Simulation summary

Q: What does r2SCAN with spin–orbit coupling give for tetragonal molybdic anhydride in P4/nmm, tetragonal (remark: The undoped crystal's own electrons and holes change the coefficient by 10 μV/K or more up to 10²⁰ per cm³ at 300 K, up to 10²⁰ at 600 K and up to 10²¹ at 900 K, and the second set's often at heavier doping and lower temperature too. Those values, of which some even have their sign reversed, hang on the gap, and on giving electrons and holes the same relaxation time. r2SCAN usually makes a gap too narrow. HSE06 gives these bands a gap of 0.82 eV)?
A: The 300 K intrinsic carrier concentration is 9.3e+18 cm^-3, the 600 K intrinsic carrier concentration is 5.5e+19 cm^-3 and the 900 K intrinsic carrier concentration is 1.2e+20 cm^-3.

Task: estimate the HSE06 with spin–orbit coupling result for Hg3ZnS4 in P-43m.
Answer: 600 K intrinsic carrier concentration 1.1e+15 cm^-3 and 900 K intrinsic carrier concentration 6e+16 cm^-3

Task: estimate the HSE06 with spin–orbit coupling result for cubic Al₂HgSe₄ in Fd3̄m, cubic.
Answer: 900 K intrinsic carrier concentration 1.1e+16 cm^-3

Q: What does r2SCAN with spin–orbit coupling give for tetragonal ordered Mg₀.₄Cd₀.₂Zn₀.₄Te in I4̄m2, tetragonal?
A: The 900 K intrinsic carrier concentration is 6.5e+14 cm^-3.